First-principles data

When Lu3Sc3Al2N (space group Fmm2) is calculated with HISS, the conventional cell volume is 756.8 Å³, the number of formula units Z is 4 and the volume per atom is 21.02 Å³.
We ran DFT-r2SCAN on LiGa2 intermetallic (space group No. 216) and found that its conventional cell volume is 213.4 Å³ and its number of atoms in the cell is 12.
We ran DFT-HSE06 on RuTa2CN2 (space group No. 6) and found that its conventional cell volume is 67.46 Å³ and its number of formula units Z is 1.
When the yttrium platinum telluride Y2PtTe (space group No. 166) is calculated with r²SCAN+SOC, the conventional cell volume (hexagonal axes) is 325.1 Å³ and the number of formula units Z is 3.
When the gallium aluminum antimonide GaAl3Sb4 (space group No. 25) is calculated with DFT (LDA), the conventional cell volume is 217.2 Å³ and the number of formula units Z is 1.
We ran r²SCAN+rVV10 on MgY2CBr4 (space group No. 166) and found that its conventional cell volume (hexagonal axes, Z = 6) is 1180 Å³.
We ran DFT-r2SCAN on LaAu2Al4 intermetallic (space group No. 62) and found that its conventional cell volume (28 atoms) is 533.7 Å³ and its volume per atom is 19.06 Å³.
We ran r²SCAN+rVV10 on Y3TeBr7 (space group No. 8) and found that its conventional cell volume is 761.9 Å³, its number of atoms in the cell is 22 and its volume per atom is 34.63 Å³.
When Cd4HgS3Se2 (space group No. 44) is calculated with DFT-r2SCAN, the conventional cell volume is 538.7 Å³ and the number of formula units Z is 2.
When Al2BeSiS6 (space group No. 36) is calculated with HSE06+D3, the conventional cell volume is 691.6 Å³, the number of formula units Z is 4 and the volume per atom is 17.29 Å³.
When NbNi4 intermetallic (space group No. 87) is calculated with DFT-r2SCAN, the conventional cell volume is 117.5 Å³, the number of formula units Z is 2 and the volume per atom is 11.75 Å³.
When RbPtBi (space group I4/mmm) is calculated with r²SCAN+rVV10, the conventional cell volume is 953.3 Å³ and the number of atoms in the cell is 24.
We ran r²SCAN+rVV10 on the cesium thallium telluride CsTlTe3 (space group No. 44) and found that its conventional cell volume is 385.2 Å³, its number of atoms in the cell is 10 and its volume per atom is 38.52 Å³.
We ran DFT-PBEsol on Ba3PbSe4 (space group Pm-3m) and found that its conventional cell volume is 269.2 Å³ and its number of formula units Z is 1.
We ran vdW-DF2 on SbSeI (space group Pnma) and found that its conventional cell volume (Z = 4) is 450.5 Å³.
We ran DFT-PBEsol on ordered RbPt2Se0.5S2.5 (space group No. 8) and found that its conventional cell volume (24 atoms) is 584.4 Å³ and its volume per atom is 24.35 Å³.
We ran SevenNet-l3i5 (machine-learned potential) on CaLiLuIn intermetallic (space group No. 216) and found that its conventional cell volume is 422.3 Å³, its number of atoms in the cell is 16 and its volume per atom is 26.39 Å³.
We ran DFT-PBEsol on Pb4SbAsBr2 (space group No. 119) and found that its conventional cell volume is 499.1 Å³, its number of formula units Z is 2 and its volume per atom is 31.19 Å³.
We ran DFT-r2SCAN on Sr2AgF7 (space group C2/c) and found that its conventional cell volume (40 atoms) is 574.0 Å³ and its volume per atom is 14.35 Å³.
When KLi2YF6 (space group Fm-3m) is calculated with DFT-HSE06, the conventional cell volume (Z = 4) is 415.6 Å³.
We ran DFT-r2SCAN on NiRhPt2 intermetallic (space group No. 123) and found that its conventional cell volume is 55.56 Å³ and its number of formula units Z is 1.
When ZrSeTe (space group Cm) is calculated with r²SCAN+D3(BJ), the conventional cell volume (24 atoms) is 683.7 Å³.
When CoK5SeO2 (space group No. 123) is calculated with MACE-MPA-0 (machine-learned potential), the conventional cell volume (9 atoms) is 250.7 Å³.
We ran DFT-r2SCAN on AgPdCuSn intermetallic (space group No. 119) and found that its conventional cell volume is 129.5 Å³ and its number of atoms in the cell is 8.
We ran DFT-PBEsol on PtNi2Sn4 (space group R-3m) and found that its conventional cell volume (hexagonal axes, 21 atoms) is 396.0 Å³.
We ran PET-MAD-S 1.6 (machine-learned potential) on polonium (space group No. 154) and found that its conventional cell volume is 113.6 Å³, its number of atoms in the cell is 3 and its volume per atom is 37.87 Å³.
We ran PET-MAD-S 1.6 (machine-learned potential) on TaW2MoN4 (space group P3m1) and found that its conventional cell volume (8 atoms) is 81.88 Å³ and its volume per atom is 10.24 Å³.
When Ti3WZn2 (space group P4/mmm) is calculated with BLYP, the conventional cell volume is 99.16 Å³ and the number of atoms in the cell is 6.
When half-Heusler titanium cobalt antimonide (space group No. 216) is calculated with DFT (LDA), the conventional cell volume is 191.2 Å³, the number of atoms in the cell is 12 and the volume per atom is 15.93 Å³.
When YSeO3F (space group No. 14) is calculated with r²SCAN+rVV10, the conventional cell volume is 317.8 Å³, the number of atoms in the cell is 24 and the volume per atom is 13.24 Å³.
When ordered In0.75Al0.25P0.75As0.25 (space group No. 38) is calculated with DFT-PBE, the conventional cell volume is 330.8 Å³ and the number of atoms in the cell is 16.
We ran PBEsol+D3(BJ) on Ga4TeS3H4 (space group P1) (remark: doubtful: it relaxed to a cell whose proportions differ from the given one's by over 8%) and found that its conventional cell volume is 216.7 Å³ and its number of formula units Z is 1.